Simulation summary

Calculations on P63/mmc AuSn(0001) on R-3m KPrO2(10-14), fit 3 with r2SCAN+rVV10 yield a shortest distance across of 2.20 Å.

Calculations on a P6₃/mmc Tc (10-10)/Fd-3m ZnGa₂O₄ (100) junction with r2SCAN+rVV10 yield a shortest distance across of 2.00 Å.

With r2SCAN+rVV10, we obtain for a Pm-3m RuAl (100)/C2/m Ga₂O₃ (100) junction a shortest distance across of 1.89 Å and an interface dipole of -0.638 eV.

Calculations on a P4/mmm TiAl (110)/F-43m HoAuSn (110) junction with r2SCAN+rVV10 yield a shortest distance across of 2.57 Å and an interface dipole of 0.25 eV.

Calculations on a P3₂21 SiO₂ (10-10)/Pnnm FeAs₂ (010) junction with r2SCAN+rVV10 yield a shortest distance across of 1.99 Å.

Calculations on an I4/mcm TiSb₂ (110)/I4₁/amd ZrSiO₄ (110) junction with r2SCAN+rVV10 yield a shortest distance across of 2.01 Å and an interface dipole of 0.15 eV.

Calculations on an I4₁/amd Mo₂N (101)/F-43m Li₂AgSb (110) junction with r2SCAN+rVV10 yield a shortest distance across of 2.68 Å and an interface dipole of 0.76 eV.

Calculations on a R-3m PtCoO₂ (0001)/F-43m ZnS (111)A junction with r2SCAN+rVV10 yield a shortest distance across of 2.38 Å and an interface dipole of 1.96 eV.

Calculations on a P6/mmm YCu₅ (0001)/P-3c1 Mg₄Nb₂O₉ (0001) junction with r2SCAN+rVV10 yield a shortest distance across of 2.40 Å and an interface dipole of 2.50 eV.

With r2SCAN+rVV10, we obtain for a P4/mbm Hf₃Si₂ (110)/F-43m AlSb (110) junction a shortest distance across of 2.73 Å and an interface dipole of -0.205 eV.

With r2SCAN+rVV10, we obtain for a Pm-3m Sc₃InN (110)/Pbca ZnAs (010) junction a shortest distance across of 2.11 Å and an interface dipole of -1.40 eV.

Calculations on a Fm-3m ZrC (100)/Pmc2₁ AlInN₂ (010) [wurtzite (10-10)] junction with r2SCAN+rVV10 yield a shortest distance across of 2.25 Å and an interface dipole of -0.167 eV.

Calculations on a Pm-3m CoAl (110)/Pnma Ca₃SiO (100) junction with r2SCAN+rVV10 yield a shortest distance across of 2.65 Å and an interface dipole of 2.68 eV.

With r2SCAN+rVV10, we obtain for a Fm-3m Al (111)/C2/c ZnSiO₃ (100) junction a shortest distance across of 1.73 Å and an interface dipole of 0.502 eV.

Calculations on P-62m TaN(11-20) on R-3m NaScO2(10-14) with r2SCAN+rVV10 yield a shortest distance across of 2.00 Å.

Calculations on a Fm-3m Cu (111)/C2/c Ta₂O₅ (110) junction with r2SCAN+rVV10 yield a shortest distance across of 2.02 Å and an interface dipole of 0.418 eV.

With r2SCAN+rVV10, we obtain for P4/mmm CoPt(100) on R-3m KHoS2(10-11) a shortest distance across of 2.30 Å and an interface dipole of 1.33 eV.

Calculations on a P4/nmm CuMnAs (001)/F-43m LiAlGe (100) junction with r2SCAN+rVV10 yield a shortest distance across of 2.36 Å and an interface dipole of 0.775 eV.

With r2SCAN+rVV10, we obtain for P63/mmc Ru(0001) on R-3 ZnPdF6(01-12) a shortest distance across of 1.99 Å and an interface dipole of -2.58 eV.

With r2SCAN+rVV10, we obtain for an I-42d CaGeN₂ (001)/P-43m Cu₃VS₄ (100) junction a shortest distance across of 1.84 Å.

Calculations on a Pm-3m RuAl (110)/P6₃mc CuI (10-10) junction with r2SCAN+rVV10 yield a shortest distance across of 2.44 Å and an interface dipole of -0.11 eV.

With r2SCAN+rVV10, we obtain for a Pnnm NiSb₂ (010)/Pnma BaCu₂Se₂ (001) junction a shortest distance across of 2.46 Å and an interface dipole of -0.494 eV.

With r2SCAN+rVV10, we obtain for a Pm-3m MgAu (110)/R-3c InF₃ (01-12) junction, fit 2 a shortest distance across of 1.92 Å and an interface dipole of -0.221 eV.

Calculations on a P6₃/mmc Zr (0001)/Pnnm FeP₂ (001) junction with r2SCAN+rVV10 yield a shortest distance across of 2.47 Å and an interface dipole of -0.482 eV.